DFT results

r²SCAN predicts that Sr$_{2}$AmVO$_{6}$ in Fm$\bar{3}$m has a reflectivity (450 nm) of 15 %, a reflectivity (550 nm) of 8 %, a reflectivity (633 nm) of 8 % and a reflectivity (650 nm) of 9 %.
r²SCAN gives MnW$_2$TaB$_4$ in Pmm2 a reflectivity (450 nm) of 48 %, a reflectivity (550 nm) of 51 %, a reflectivity (633 nm) of 54 % and a reflectivity (650 nm) of 55 %.
r²SCAN predicts that InRhZr$_6$ in R$\bar{3}$ has a reflectivity (450 nm) of 53 %, a reflectivity (550 nm) of 59 %, a reflectivity (633 nm) of 63 % and a reflectivity (650 nm) of 63 %.
r²SCAN gives AuNi$_2$Se$_4$ in P$\bar{1}$ a reflectivity (450 nm) of 32 %, a reflectivity (550 nm) of 42 %, a reflectivity (633 nm) of 47 % and a reflectivity (650 nm) of 47 %.